DFT results

Within r2SCAN with spin–orbit coupling, tetragonal Ni₈Al in I4/mmm is found to have a MAE per unit volume of -0.28 MJ/m³, a magnetic anisotropy energy (MAE) of -0.021 meV per magnetic atom and a μ₀M_spin of 0.49 T.
Within r2SCAN, monoclinic Ca₂Pd₂Al(100) surface in C2/c (top layer Ca, then Pd) is found to have a mean tensile surface stress (τ11 + τ22)/2 of 1.2 N/m.
Within PET-MAD-S 1.6 (machine-learned potential), rhombohedral Ge₈S₃Se₄Te in R3m is found to have a bulk modulus B of 31 GPa.
rhombohedral FrPmSe₂ in R-3m was studied in r2SCAN+rVV10 (remark: 4f levels left out), where its formation energy relative to the convex hull equals 0.0 meV per atom, its density equals 6.33 g/cm³ and its formation energy per atom including spin-orbit coupling equals -1.988 eV per atom.
MoCrMn4 in F-43m was studied in r2SCAN, where its bulk modulus B equals 90 GPa.
cubic ScNbRu₂ in Fm-3m was studied in r2SCAN, where its magnetic moment per atom equals 0.00 μB per atom.
Within LDA, FeB-type titanium monosilicide in Pnma is found to have a volume of 14.1 A^3/atom.
Within r2SCAN, orthorhombic Fe₂SnP in Pmmn is found to have a magnetic moment per atom of 0.00 μB per atom.